DFT results

At the PBEsol+DMFT level, CuGeF4 in C2/c (at 9 GPa) shows a largest lasting moment of a d shell in the paramagnet of 0.966 μB and a largest instantaneous moment of a d shell of 0.986 μB. At the PBEsol+DMFT level, orthorhombic scandium nickel arsenide (Sc2NiAs) in No. 38 (ε_biax = -2% in the (001) plane) shows a largest lasting moment of a d shell in the paramagnet of 0.041 μB, a largest instantaneous moment of a d shell of 1.018 μB and a mass enhancement of the quasiparticles of 1.069. According to PBEsol+DMFT, cubic calcium iron molybdenum oxide (Ca2FeMoO6) in No. 225 has a largest lasting moment of a d shell in the paramagnet of 4.652 μB and a largest instantaneous moment of a d shell of 4.686 μB. According to PBEsol+DMFT, a (100) film of ZrCoPt2 (about 8 Å thick ({110} on the underlying tetragonal axes), with Fe for the outermost Co) has a largest lasting moment of a d shell in the paramagnet of 2.816 μB and a largest instantaneous moment of a d shell of 2.922 μB. At the PBEsol+DMFT level, orthorhombic SrCuO2 shows a largest lasting moment of a d shell in the paramagnet of 0.794 μB and a largest instantaneous moment of a d shell of 0.922 μB. According to PBEsol+DMFT, hexagonal Nb4TaCN4 in No. 187 has a largest lasting moment of a d shell in the paramagnet of 0.077 μB, a largest instantaneous moment of a d shell of 1.623 μB and a mass enhancement of the quasiparticles of 1.075. According to PBEsol+DMFT, monoclinic Co2Ni3 intermetallic in No. 12 has a largest lasting moment of a d shell in the paramagnet of 1.064 μB, a largest instantaneous moment of a d shell of 1.686 μB and a mass enhancement of the quasiparticles of 2.502. According to PBEsol+DMFT, tetragonal MgTi2Pd3 intermetallic in No. 123 has a largest lasting moment of a d shell in the paramagnet of 0.384 μB, a largest instantaneous moment of a d shell of 1.688 μB and a mass enhancement of the quasiparticles of 1.313. According to PBEsol+DMFT, hexagonal Cr4ZnC2P(11-20) surface in No. 187 (d_slab = 4.3 Å) has a largest lasting moment of a d shell in the paramagnet of 0.768 μB, a largest instantaneous moment of a d shell of 2.024 μB and a mass enhancement of the quasiparticles of 1.612. According to PBEsol+DMFT, monoclinic vanadium tin selenide (VSnSe4) in No. 12 has a largest lasting moment of a d shell in the paramagnet of 0.808 μB, a largest instantaneous moment of a d shell of 1.975 μB and a mass enhancement of the quasiparticles of 1.534. According to PBEsol+DMFT, Mo2SnN in P63/mmc has a largest lasting moment of a d shell in the paramagnet of 0.142 μB, a largest instantaneous moment of a d shell of 1.758 μB and a mass enhancement of the quasiparticles of 1.133. At the PBEsol+DMFT level, orthorhombic PVO4 in No. 63 shows a largest lasting moment of a d shell in the paramagnet of 1.942 μB and a largest instantaneous moment of a d shell of 2.121 μB. At the PBEsol+DMFT level, cubic Sc2RuNi intermetallic in No. 225 shows a largest lasting moment of a d shell in the paramagnet of 0.088 μB, a largest instantaneous moment of a d shell of 1.415 μB and a mass enhancement of the quasiparticles of 1.211. At the PBEsol+DMFT level, orthorhombic iron carbide (FeC2) in No. 59 shows a largest lasting moment of a d shell in the paramagnet of 0.591 μB, a largest instantaneous moment of a d shell of 1.813 μB and a mass enhancement of the quasiparticles of 1.856. According to PBEsol+DMFT, La2Ni2SbP in P-6m2 has a largest lasting moment of a d shell in the paramagnet of 0.051 μB and a largest instantaneous moment of a d shell of 0.999 μB. At the PBEsol+DMFT level, trigonal titanium tantalum thallium carbide (Ti3TaTl2C2) in No. 156 shows a largest lasting moment of a d shell in the paramagnet of 0.109 μB, a largest instantaneous moment of a d shell of 1.566 μB and a mass enhancement of the quasiparticles of 1.085. At the PBEsol+DMFT level, tetragonal VFe2Ni3 intermetallic in No. 123 (ε_biax = +0.8% in the (001) plane) shows a largest lasting moment of a d shell in the paramagnet of 2.146 μB and a largest instantaneous moment of a d shell of 2.540 μB. At the PBEsol+DMFT level, monoclinic chromium iron sulfide (CrFe2S4) in No. 8 shows a largest lasting moment of a d shell in the paramagnet of 2.959 μB and a largest instantaneous moment of a d shell of 3.232 μB. According to PBEsol+DMFT, tetragonal FePtNi intermetallic in No. 99 has a largest lasting moment of a d shell in the paramagnet of 2.483 μB and a largest instantaneous moment of a d shell of 2.747 μB. According to PBEsol+DMFT, tetragonal CrRh4CuGa2 intermetallic in No. 123 (pressure: 10 GPa) has a largest lasting moment of a d shell in the paramagnet of 2.848 μB and a largest instantaneous moment of a d shell of 3.200 μB. At the PBEsol+DMFT level, orthorhombic vanadium tantalum phosphide (VTaP2) in No. 44 shows a largest lasting moment of a d shell in the paramagnet of 0.013 μB, a largest instantaneous moment of a d shell of 1.837 μB and a mass enhancement of the quasiparticles of 1.135. At the PBEsol+DMFT level, tetragonal Ir4CoAl5 intermetallic in No. 123 (ε_biax = +1.2% in the (001) plane) shows a largest lasting moment of a d shell in the paramagnet of 0.291 μB, a largest instantaneous moment of a d shell of 1.356 μB and a mass enhancement of the quasiparticles of 1.370. At the PBEsol+DMFT level, orthorhombic Fe3CoPtNi7 intermetallic in No. 47 (ε_biax = -1% in the (001) plane) shows a largest lasting moment of a d shell in the paramagnet of 2.539 μB and a largest instantaneous moment of a d shell of 2.756 μB. At the PBEsol+DMFT level, ThCr2Si2-type LaCo2P2 in No. 139 (pressure: 4 GPa) shows a largest lasting moment of a d shell in the paramagnet of 0.350 μB, a largest instantaneous moment of a d shell of 1.402 μB and a mass enhancement of the quasiparticles of 1.585.